Simulation summary

In$_{16}$As$_{16}$O (Pm), without spin polarization
functional: r2SCAN meta-GGA
mass density: 5.48 g/cm^3
cohesive energy: 3.04 eV/atom

Cs2TeO4 (Pnma)
functional: r2SCAN meta-GGA
principal EFG component V$_{zz}$ at the Te site: -1.34 ×10²¹ V/m²
asymmetry parameter η of the Te EFG tensor: 0.97

K3(SeO4)F (I4/mcm)
functional: r2SCAN meta-GGA
K/μ: 1.68
longitudinal sound velocity v$_{L}$: 4.35 km s⁻¹
v$_{t}$: 2.51 km s⁻¹
average elastic wave velocity v$_{m}$: 2.78 km s⁻¹
θ$_{D}$: 323 K
minimum phonon thermal conductivity: 0.79 W/(m K)

Mo$_{2}$CuGa (Pmmm)
functional: r2SCAN meta-GGA
enthalpy of formation: 0.10 eV/atom

BaBiO(AsO$_{4}$) (P$\bar{1}$)
functional: r2SCAN meta-GGA
C$_{24}$: 6.8 GPa
C$_{25}$: 6.2 GPa
C$_{26}$: -22.0 GPa
C$_{34}$: -9.5 GPa
C$_{35}$: 11.9 GPa
C$_{36}$: 16.8 GPa

CuMnCrS4 (Imma), at 600 K
functional: r2SCAN meta-GGA
percentage ratio of third-order to harmonic forces under classical thermal sampling: 24
4ph percentage of the scattering rate of heat-carrying modes: 10
coherence contribution to lattice thermal conductivity in percent: 5

Lu$_{2}$SiSe (R$\bar{3}$m)
functional: r2SCAN-L
electronic density of states near the Fermi level (within about 0.2 eV): 0.162 states/eV per atom
average v$_{F}$: 5.288 10⁵ m/s

Sc2SbS (Pmmn)
functional: DFT (PBEsol)
lowest q = 0 optical phonon frequency ν$_{opt}$ (minus sign if imaginary): 83.61 1/cm

C$_{7}$H$_{4}$Cl$_{2}$O (P2$_{1}$/c)
functional: r2SCAN+rVV10
principal EFG component V$_{zz}$ at the O site: -18.5 ×10²¹ V/m²
asymmetry parameter η of the O EFG tensor: 0.37
size of the O NMR quadrupolar coupling C$_{Q}$: 11.4 MHz
highest zero-field quadrupole resonance frequency of the O nuclei: 3.35 MHz

BeP (C2/m)
functional: HSE06 hybrid DFT
theoretical band gap: 0.74 eV

LiZn(CO$_{3}$)(OH) (Pmn2$_{1}$), evaluated at temperature T = 300 K
functional: r2SCAN meta-GGA
percentage ratio of third-order to harmonic forces under classical thermal sampling: 15

V$_{7}$Ge (I4/mmm)
functional: r2SCAN meta-GGA
enthalpy of formation: -0.15 eV/atom

YbOs2Si2 (I4/mmm), Ge substituting for Si, 1 in 10
functional: r2SCAN meta-GGA
unit cell dimension a: 4.181 Å
c-axis length: 9.615 Å
average bond length at the dopant site (5 nearest neighbors): 2.464 Å
relative variation of the volume per atom: 0.572 %

BeSnN2 (I-42d)
functional: r2SCAN meta-GGA
maximum thickness-shear-mode (TSM) coupling coefficient k²: 0.4 %
largest thin-film piezoelectric coefficient e$_{31}$,f: 0.41 C/m2
maximum piezoelectric energy-harvesting figure of merit (FOM): 1.6 GPa

wurtzite ZnSe (P63mc), Li on Zn's site
functional: HSE06 hybrid DFT
(0/-) level relative to the valence band maximum: 0.11 eV
(0/-) level's depth below the conduction band minimum: 2.35 eV
experiment: ZnSe (F-43m): defect level above the valence band 114 meV (for Li, acceptor), defect level above the valence band 114 meV (for Li, acceptor, cation site)

HfMn2 (P63/mmc)
functional: r2SCAN meta-GGA
d ln M/d ln V: 1.44
bulk modulus under hydrostatic loading: 93.8 GPa

TaRu$_{3}$Al$_{2}$ (P4/mmm), (110) surface plane, slab thickness = 8.7 Å
functional: rVV10
remark: doubtful: it includes the strain energy of another functional's geometry
surface energy per unit area: 2.53 J/m²

arsenene/SnS$_{2}$ vdW heterojunction
functional: HSE06 with r2SCAN's spin-orbit shift
theoretical energy gap of SnS$_{2}$: 2.457 eV
theoretical energy gap of arsenene: 2.117 eV

Ge(SO$_{4}$)$_{2}$·2H$_{2}$O (P2$_{1}$/c)
functional: HSE06 hybrid DFT
theoretical E$_{g}$^dir: 6.50 eV
theoretical band gap including spin-orbit coupling: 6.45 eV

RuRhTe$_{4}$ (P2$_{1}$/c), (001) surface plane, slab thickness = 12.8 Å
functional: r2SCAN+rVV10
work function: 4.61 eV

Fm-3m PbSe(100) on I4/mmm Ba2ZnN2(001)
functional: r2SCAN+rVV10
ideal work of separation (W$_{sep}$): 0.986 J/m²
shortest film–substrate distance: 2.64 Å
interface dipole: 3.08 eV

Sc$_{2}$Fe$_{2}$CoAl (C2/m)
functional: PBEsol+DMFT
maximum long-time d-shell magnetic moment in the paramagnetic phase: 1.139 Bohr magnetons
largest equal-time local magnetic moment of any d shell: 2.035 Bohr magnetons
quasiparticle mass renormalisation: 2.375

LuCuO$_{2}$ (R$\bar{3}$m)
functional: HSE06+BSE
remark: doubtful
electron–hole binding energy of the lowest direct excitonic state: 0.619 eV
refractive index at 589 nm including excitonic effects: 2.323

Ni$_{2}$Te (Cmcm)
functional: r2SCAN meta-GGA
electronic density of states near the Fermi level (within about 0.2 eV): 1.061 states/eV per atom